KTiCl₃ (space group C2/m)
functional: r2SCAN+U+rVV10
magnetic moment: 0.0 μB per atom

Ta₂VCo (space group Fm3̄m)
functional: r2SCAN
magnetic moment: 0.0 μB per atom

Rb4(NO2)I3 (space group C2)
functional: r2SCAN
magnetic moment: 0.0 μB per atom

ordered Sr₀.₅Ca₀.₅S (space group P3̄m1)
functional: r2SCAN+rVV10
magnetic moment: 0.0 μB per atom

Ba₂MgSb₂ (space group Ibam)
functional: PBE
magnetic moment: 0.0 μB per atom

KBa₂NPo (space group P4/mmm)
functional: r2SCAN+rVV10
magnetic moment: 0.0 μB per atom

CaZnAsF (space group R-3m)
functional: r2SCAN+rVV10
magnetic moment: 0.0 μB per atom

BaHgSbH (space group P3m1)
functional: HSE06
magnetic moment: 0.0 μB per atom

Cd5Te4I2 (space group P-3m1)
functional: optB86b-vdW
magnetic moment: 0.0 μB per atom

MnZrV₂O₈ (space group I4̄)
functional: r2SCAN+U
remark: the magnetic order is undecided
magnetic moment: 0.0 μB per atom

PS (space group C2/m)
functional: HSE06+D3
magnetic moment: 0.0 μB per atom

EuBe₂As₂ (space group P3̄m1)
functional: r2SCAN+rVV10
magnetic moment: 1.4 μB per atom

dibromogermane (GeH₂Br₂) (space group P2₁)
functional: r2SCAN+D4
magnetic moment: 0.0 μB per atom

La2C2Cl (space group C2/m)
functional: r2SCAN
magnetic moment: 0.0 μB per atom

LaCuGa (space group Pnma)
functional: PBEsol
magnetic moment: 0.0 μB per atom

TaNi3 (space group Pmmn)
functional: r2SCAN
magnetic moment: 0.0 μB per atom